DFT results

When NbPt₂Ti₃ (Pmc2₁) is calculated with PET-OMat-S (machine-learned potential), the unit cell volume (12 atoms) is 199.7 Å³.

We ran PBEsol on RuPt₂AgAu₄ (R3̄m) and found that its unit cell volume (hexagonal axes, Z = 3) is 385.6 Å³ and its volume per atom is 16.07 Å³.

We ran GFN1-xTB (tight binding) on Pb3MgSe4 (P4/mmm) and found that its unit cell volume is 200.2 Å³ and its number of atoms in the cell is 8.

When CaBeIrO5 (C2/c) is calculated with r2SCAN, the unit cell volume is 352.3 Å³ and the number of formula units Z is 4.